Simulation summary

rhombohedral magnesium rhodium silicide Mg2Rh3Si (space group R-3m, rhombohedral) by r²SCAN → density 7.00 g/cm³, energy above competing phases 166 meV/atom, cohesive energy 4.67 eV/atom, states at Fermi level 0.60 per eV per atom
TcBe2 (space group Fd-3m) by r²SCAN → density 6.65 g/cm³, energy above competing phases 9 meV/atom, cohesive energy 5.03 eV/atom, states at Fermi level 0.41 per eV per atom
monoclinic LiYSiO4 (space group P21/c, monoclinic) by r²SCAN → density 3.74 g/cm³, energy above competing phases 133 meV/atom, cohesive energy 6.24 eV/atom
monoclinic lithium magnesium technetium nitride LiMg2TcN4 (space group Pc, monoclinic) by r²SCAN → density 3.50 g/cm³, energy above competing phases -17 meV/atom, cohesive energy 4.50 eV/atom